DFT results

ThPS [P4/nmm] by r2SCAN -> volume of the unit cell 129.8 Å³, number of atoms in the cell 6, volume per atom 21.63 Å³
TaFe2Rh intermetallic [P4/mmm] by r2SCAN -> volume of the unit cell 650.9 Å³, number of atoms in the cell 48